Computed values

Q: What does r²SCAN give for Sc2IrCu (Fm-3m) (+2.4% biaxial strain in the (110) plane)?
A: The lowest optical phonon frequency at Γ (imaginary shown as negative) is 85.58 1/cm.

Q: What does r²SCAN give for IrIn6 (P4/mmm) ((110) plane strained biaxially by -3%)?
A: The lowest optical phonon frequency at Γ (imaginary shown as negative) is 24.63 1/cm.

Task: estimate the r²SCAN result for ScRhIr2 (P4/mmm).
Answer: lowest optical phonon frequency at Γ (imaginary shown as negative) 119.1 1/cm

Q: What does BEEF-vdW give for NaAcSeTe (R3m)?
A: The lowest optical phonon frequency at Γ (imaginary shown as negative) is 41.24 1/cm.

Q: What does HSE06+D3(BJ) give for PtNbSe4 (P2/m)?
A: The lowest optical phonon frequency at Γ (imaginary shown as negative) is -125.0 1/cm.

Task: estimate the GGA-PBEsol result for Li2LaAlO4 (I-42m).
Answer: lowest optical phonon frequency at Γ (imaginary shown as negative) 179.1 1/cm, orientationally averaged electronic relative permittivity εr,∞ 3.844, lattice thermal conductivity at 300 K, averaged over x, y and z 5.415 W/(m·K), κ_lat ⊥ c at 300 K 5.901 W/(m·K), c-axis κ_lat at 300 K 4.442 W/(m·K) and average lattice thermal conductivity of the isotopically pure crystal at 300 K 5.442 W/(m·K)

Task: estimate the GGA-PBEsol result for YAl2Ga2N5 (R3m).
Answer: lowest optical phonon frequency at Γ (imaginary shown as negative) 23.58 1/cm, orientationally averaged electronic relative permittivity εr,∞ 6.182, orientationally averaged refractive index in the long-wavelength limit 2.486 and double refraction (ne − no) -0.151

Q: What does GGA-PBEsol give for ScTlGeF6 (P312)?
A: The lowest optical phonon frequency at Γ (imaginary shown as negative) is -86.58 1/cm, the orientationally averaged electronic relative permittivity εr,∞ is 2.756, the orientationally averaged refractive index in the long-wavelength limit is 1.660 and the double refraction (ne − no) is -0.090.

Q: What does HSE06+D3(BJ) give for C50H60N4S2 (P-1) (pressure: 2 GPa) (remark: doubtful: the cell isn't fully relaxed)?
A: The lowest optical phonon frequency at Γ (imaginary shown as negative) is 37.72 1/cm.

Task: estimate the MACE-MPA-0 (machine-learned potential) result for Ta2V2CN3 (Pm).
Answer: lowest optical phonon frequency at Γ (imaginary shown as negative) 111.7 1/cm

Task: estimate the r2SCAN+rVV10 result for TiTe2 (I4/mmm).
Answer: lowest optical phonon frequency at Γ (imaginary shown as negative) -41.53 1/cm

Task: estimate the r²SCAN result for AuIn3As2Te2 (P-4m2) (shear strain of +2.25% between the [110] and [001] directions).
Answer: lowest optical phonon frequency at Γ (imaginary shown as negative) 15.75 1/cm

Q: What does r²SCAN give for Cs2AuAs (Cmcm)?
A: The lowest optical phonon frequency at Γ (imaginary shown as negative) is 31.34 1/cm, the lattice thermal conductivity at 300 K, averaged over x, y and z is 0.516 W/(m·K) and the average lattice thermal conductivity of the isotopically pure crystal at 300 K is 0.516 W/(m·K).

Q: What does rVV10 give for graphite (carbon) (P63/mmc) (+1% axial strain in the [1-100] direction)?
A: The lowest optical phonon frequency at Γ (imaginary shown as negative) is 53.32 1/cm.

Task: estimate the GGA-PBEsol result for TiV2Ga3 (Cmmm) (-1.2% uniaxial strain along [010]).
Answer: lowest optical phonon frequency at Γ (imaginary shown as negative) 171.3 1/cm

Q: What does HSE give for CoSi2 (cobalt disilicide) (I4/mcm)?
A: The lowest optical phonon frequency at Γ (imaginary shown as negative) is 199.2 1/cm.

Q: What does HSE06+D3(BJ) give for C16H6N4O4 (P21) (pressure: 4.5 GPa)?
A: The lowest optical phonon frequency at Γ (imaginary shown as negative) is 42.22 1/cm.

Q: What does GGA-PBEsol give for LiBaAgVSe4 (I-4)?
A: The lowest optical phonon frequency at Γ (imaginary shown as negative) is 37.22 1/cm.

Task: estimate the r²SCAN result for RuPt3 (Cmmm).
Answer: lowest optical phonon frequency at Γ (imaginary shown as negative) 80.67 1/cm, e-ph coupling constant 0.593 and mean free path of electrons at 300 K 3.250 nm

Q: What does r²SCAN give for SrH2PbO2BrCl (Cm) (+1% axial strain in the [100] direction)?
A: The lowest optical phonon frequency at Γ (imaginary shown as negative) is 50.05 1/cm, the orientationally averaged electronic relative permittivity εr,∞ is 3.518 and the orientationally averaged refractive index in the long-wavelength limit is 1.876.

Q: What does GGA-PBEsol give for Ba3O2Te (P-3m1) (remark: doubtful: two programs disagree under PBEsol)?
A: The lowest optical phonon frequency at Γ (imaginary shown as negative) is 18.57 1/cm.

Task: estimate the HISS result for ordered Be2Zr0.5Ti0.5 (Immm).
Answer: lowest optical phonon frequency at Γ (imaginary shown as negative) 107.4 1/cm

Q: What does r²SCAN give for ScGa3N3As (P3m1)?
A: The lowest optical phonon frequency at Γ (imaginary shown as negative) is 57.25 1/cm.

Q: What does MACE-MPA-0 (machine-learned potential) give for V2TaMn3 (P4/mmm)?
A: The lowest optical phonon frequency at Γ (imaginary shown as negative) is 94.37 1/cm.

Q: What does HSE give for SrCO3 (strontium carbonate) (R3m)?
A: The lowest optical phonon frequency at Γ (imaginary shown as negative) is 86.42 1/cm.

Task: estimate the GGA-PBEsol result for Li2MgSnSe2Te2 (C2).
Answer: lowest optical phonon frequency at Γ (imaginary shown as negative) 46.89 1/cm

Task: estimate the GGA-PBEsol result for V4Al3 (I4/mmm).
Answer: lowest optical phonon frequency at Γ (imaginary shown as negative) 145.8 1/cm, phonon-limited basal-plane resistivity at 300 K 14.06 μΩ cm, phonon resistivity ρph parallel to c at T = 300 K 96.36 μΩ cm, e-ph coupling constant 0.287 and mean free path of electrons at 300 K 7.149 nm

Task: estimate the PET-OMat-S (machine-learned potential) result for Ca2AgGa (P4/mmm).
Answer: lowest optical phonon frequency at Γ (imaginary shown as negative) 41.57 1/cm

Task: estimate the Hartree-Fock result for γ-germanium nitride (Fd-3m).
Answer: lowest optical phonon frequency at Γ (imaginary shown as negative) 170.0 1/cm

Task: estimate the GGA-PBEsol result for CuGa3P2Te2 (P-4m2).
Answer: lowest optical phonon frequency at Γ (imaginary shown as negative) 45.75 1/cm, lattice thermal conductivity at 300 K, averaged over x, y and z 11.61 W/(m·K), κ_lat ⊥ c at 300 K 13.75 W/(m·K), c-axis κ_lat at 300 K 7.329 W/(m·K) and average lattice thermal conductivity of the isotopically pure crystal at 300 K 12.02 W/(m·K)

Task: estimate the PET-OMAD-S (machine-learned potential) result for In4PN2Sb (P-4m2).
Answer: lowest optical phonon frequency at Γ (imaginary shown as negative) 36.60 1/cm

Q: What does HSE give for Sr2MnSnO6 (I4/m) ((001) plane strained biaxially by +1.2%)?
A: The lowest optical phonon frequency at Γ (imaginary shown as negative) is -69.89 1/cm.